Simulation summary

formula & symmetry & system & theory & longitudinal modulus, as AMSET was given it [GPa] \\
\hline
Cu2Ga2Se3S & C2 & - & strained cells' stresses (r2SCAN) & 118 \\
orthorhombic Sn₂SeS & Pmn2₁, orthorhombic & temperature: 900, bands: hse06, carriers: holes, doping: 19 & strained cells' stresses (r2SCAN) & 47 \\